Calculations on Ni2AlSi [Fm-3m, No. 225] with PBE yield a net moment of 0.00 μB per formula unit.
With r²SCAN, we obtain for Sc2FeAlSi [Pmc21] a magnetic moment of 1.31 μB/formula unit.
Calculations on K2NaBP2 [C2/m, No. 12] with r²SCAN yield a total spin moment of 0.00 μB/formula unit.
With r2SCAN+rVV10, we obtain for CuSi2P3 [Cmc21, No. 36] a net moment per formula unit of 0.00 μB.